First-principles data

1. F5 Ge2 O1 (C2/m): r²SCAN B/G 2.28, longitudinal wave velocity 5.27 km s⁻¹, shear-wave speed c_s 2.77 km s⁻¹, mean sound speed 3.10 km s⁻¹, T_Debye 410 K, minimum lattice thermal conductivity κ_min 1.2 W m-1 K-1
2. O2 Sb2 Se3 Sr2 (C2/m): r²SCAN B/G 1.97, longitudinal wave velocity 3.65 km s⁻¹, shear-wave speed c_s 2.01 km s⁻¹, mean sound speed 2.24 km s⁻¹, T_Debye 232 K, minimum lattice thermal conductivity κ_min 0.51 W m-1 K-1
3. C₃H₅CdNO₂S (P2₁2₁2₁): r2SCAN+rVV10 B/G 1.94, longitudinal wave velocity 4.47 km s⁻¹, shear-wave speed c_s 2.47 km s⁻¹, mean sound speed 2.75 km s⁻¹, T_Debye 385 K, minimum lattice thermal conductivity κ_min 1.2 W m-1 K-1
4. As1 Mg1 O5 V1 (P2₁2₁2₁): r²SCAN B/G 1.80, longitudinal wave velocity 5.43 km s⁻¹, shear-wave speed c_s 3.07 km s⁻¹, mean sound speed 3.41 km s⁻¹, T_Debye 436 K, minimum lattice thermal conductivity κ_min 1.2 W m-1 K-1
5. NaPb3 (Pm-3m): r²SCAN (remark: metallic, and in good metals electrons carry most of the heat) B/G 4.29, longitudinal wave velocity 2.31 km s⁻¹, shear-wave speed c_s 0.97 km s⁻¹, mean sound speed 1.10 km s⁻¹, T_Debye 106 K, minimum lattice thermal conductivity κ_min 0.25 W m-1 K-1
6. Gd₃Al₅O₁₂ garnet: r²SCAN B/G 1.70, longitudinal wave velocity 7.43 km s⁻¹, shear-wave speed c_s 4.26 km s⁻¹, mean sound speed 4.74 km s⁻¹, T_Debye 632 K, minimum lattice thermal conductivity κ_min 1.8 W m-1 K-1
7. In1 Se3 Y1 (R3m): r2SCAN+rVV10 B/G 1.93, longitudinal wave velocity 3.44 km s⁻¹, shear-wave speed c_s 1.90 km s⁻¹, mean sound speed 2.12 km s⁻¹, T_Debye 206 K, minimum lattice thermal conductivity κ_min 0.43 W m-1 K-1
8. Bi6 Ca2 Sn1 (C2/m): r2SCAN+rVV10 (remark: metallic, and in good metals electrons carry most of the heat) B/G 2.25, longitudinal wave velocity 2.61 km s⁻¹, shear-wave speed c_s 1.38 km s⁻¹, mean sound speed 1.54 km s⁻¹, T_Debye 146 K, minimum lattice thermal conductivity κ_min 0.30 W m-1 K-1
9. Ag2MgF5 (Pbcn): r²SCAN (remark: metallic, and in good metals electrons carry most of the heat) B/G 3.41, longitudinal wave velocity 3.26 km s⁻¹, shear-wave speed c_s 1.50 km s⁻¹, mean sound speed 1.69 km s⁻¹, T_Debye 207 K, minimum lattice thermal conductivity κ_min 0.59 W m-1 K-1
10. C12H13BrO2 (C2): r2SCAN+rVV10 B/G 2.66, longitudinal wave velocity 3.34 km s⁻¹, shear-wave speed c_s 1.67 km s⁻¹, mean sound speed 1.88 km s⁻¹, T_Debye 264 K, minimum lattice thermal conductivity κ_min 0.83 W m-1 K-1
11. Pt3 Si4 V1 Y2 (P4̄m2): r²SCAN (remark: metallic, and in good metals electrons carry most of the heat) B/G 2.38, longitudinal wave velocity 5.19 km s⁻¹, shear-wave speed c_s 2.70 km s⁻¹, mean sound speed 3.02 km s⁻¹, T_Debye 348 K, minimum lattice thermal conductivity κ_min 0.88 W m-1 K-1
12. Au1 Ga3 La2 (Pmm2): r²SCAN (remark: metallic, and in good metals electrons carry most of the heat) B/G 2.32, longitudinal wave velocity 3.81 km s⁻¹, shear-wave speed c_s 1.99 km s⁻¹, mean sound speed 2.23 km s⁻¹, T_Debye 229 K, minimum lattice thermal conductivity κ_min 0.52 W m-1 K-1
13. Ge2 Ti3 (P4/mbm): r²SCAN (remark: metallic, and in good metals electrons carry most of the heat) B/G 1.52, longitudinal wave velocity 6.59 km s⁻¹, shear-wave speed c_s 3.90 km s⁻¹, mean sound speed 4.32 km s⁻¹, T_Debye 511 K, minimum lattice thermal conductivity κ_min 1.3 W m-1 K-1
14. In3 Mg5 (Cmmm): r²SCAN (remark: metallic, and in good metals electrons carry most of the heat) B/G 2.39, longitudinal wave velocity 4.08 km s⁻¹, shear-wave speed c_s 2.11 km s⁻¹, mean sound speed 2.37 km s⁻¹, T_Debye 249 K, minimum lattice thermal conductivity κ_min 0.58 W m-1 K-1
15. N1 O2 Sr1 Ta1 (Cc): r²SCAN B/G 1.55, longitudinal wave velocity 6.18 km s⁻¹, shear-wave speed c_s 3.64 km s⁻¹, mean sound speed 4.04 km s⁻¹, T_Debye 509 K, minimum lattice thermal conductivity κ_min 1.3 W m-1 K-1
16. Al1 F1 O4 Sr3 (I4/mcm): r²SCAN B/G 1.64, longitudinal wave velocity 6.12 km s⁻¹, shear-wave speed c_s 3.55 km s⁻¹, mean sound speed 3.94 km s⁻¹, T_Debye 485 K, minimum lattice thermal conductivity κ_min 1.3 W m-1 K-1